At the DFT-r2SCAN level, WMo11 (space group Immm) shows a ΔE_f of 0.00 eV atom⁻¹.

According to DFT-r2SCAN, Mg5Si3 (space group P63/mcm, hexagonal) has a ΔE_f of -0.02 eV atom⁻¹.

According to AM05, FeW3 (space group Fm-3m, cubic) (remark: not the ground state) has a ΔE_f of 0.17 eV atom⁻¹.

At the DFT-r2SCAN level, GaIn2Hf3 (space group P63/mmc, hexagonal) shows a ΔE_f of -0.18 eV atom⁻¹.

According to DFT-HSE06, Li5NI2 (space group Immm) (remark: doubtful: it includes the strain energy of another functional's geometry) has a ΔE_f of -0.93 eV atom⁻¹.

According to DFT-r2SCAN, Zn6HfSc5 (space group Cmmm, orthorhombic) has a ΔE_f of -0.38 eV atom⁻¹.

According to DFT-r2SCAN, Ba4SbO6 (space group R-3c, rhombohedral) has a ΔE_f of -2.45 eV atom⁻¹.

According to DFT-r2SCAN, Ti4Sc2N3S3 (space group C2/c, monoclinic) has a ΔE_f of -1.87 eV atom⁻¹.

At the DFT-HSE06 level, Nb2Zr2CN (space group P3m1, trigonal) (remark: doubtful: it includes the strain energy of another functional's geometry) shows a ΔE_f of -0.90 eV atom⁻¹.

According to DFT-r2SCAN, CrMoW2N4 (space group P-62m, hexagonal) (remark: doubtful) has a ΔE_f of -0.37 eV atom⁻¹.

According to DFT-HSE06, Ta2Pb (space group I4/mmm) has a ΔE_f of 0.24 eV atom⁻¹.

At the DFT-r2SCAN level, Lu2Al47B98 (space group P6/m) shows a ΔE_f of -0.07 eV atom⁻¹.